{"compound": "Al(AsF6)F2", "space_group": "P-1", "method": "r2SCAN meta-GGA", "unit cell volume [Å³]": 253.6, "number of atoms in the cell": 20}
{"compound": "W3Ge2", "space_group": "P21/m", "method": "r2SCAN meta-GGA", "unit cell volume (80 atoms) [Å³]": 1505}
{"compound": "Hf2CSb", "space_group": "P63/mmc", "method": "DFT (PBEsol)", "unit cell volume [Å³]": 135.4, "number of atoms in the cell": 8}
{"compound": "C13H19N3O5", "space_group": "P21", "method": "r2SCAN+rVV10", "unit cell volume [Å³]": 662.4, "number of atoms in the cell": 80}
{"compound": "LaB6", "space_group": "Pm-3m", "method": "PET-OMat-S (machine-learned potential)", "unit cell volume (7 atoms) [Å³]": 71.73}
{"compound": "K2NaLiPbO4", "space_group": "Cm", "method": "r2SCAN meta-GGA", "unit cell volume (Z = 2) [Å³]": 271.5}
{"compound": "ScAlN2", "space_group": "P-6m2", "method": "MACE-MPA-0 (machine-learned potential)", "unit cell volume [Å³]": 46.89, "number of formula units Z": 1}
{"compound": "Ba3OTe2", "space_group": "P4/nmm", "method": "r2SCAN meta-GGA", "unit cell volume [Å³]": 437.5, "number of atoms in the cell": 12}
{"compound": "LuAu2", "space_group": "P6/mmm", "method": "DFT (PBEsol)", "unit cell volume (3 atoms) [Å³]": 59.68}
{"compound": "Ti3W", "space_group": "Immm", "method": "PET-OMat-S (machine-learned potential)", "unit cell volume (Z = 2) [Å³]": 133.9, "volume per atom [Å³]": 16.74}
{"compound": "TiReS2Te2", "space_group": "P3m1", "method": "r2SCAN+D3(BJ)", "unit cell volume (Z = 1) [Å³]": 134.0}
{"compound": "Ge(SeO3)2", "space_group": "P21/c", "method": "r2SCAN meta-GGA", "unit cell volume [Å³]": 254.9, "number of atoms in the cell": 18}
{"compound": "Ba8GeMo7O32", "space_group": "P2", "method": "r2SCAN+U", "unit cell volume (Z = 1) [Å³]": 804.0}
{"compound": "TbY2AuZn2", "space_group": "P-3m1", "method": "MACE-MPA-0 (machine-learned potential)", "unit cell volume (Z = 1) [Å³]": 139.1, "volume per atom [Å³]": 23.19}
{"compound": "delafossite silver indium oxide", "method": "OFR2", "unit cell volume (hexagonal axes, Z = 3) [Å³]": 176.2}
{"compound": "Ce2Ir3PdSi4", "space_group": "P-4m2", "method": "SevenNet-0 (machine-learned potential)", "unit cell volume [Å³]": 174.3, "number of atoms in the cell": 10}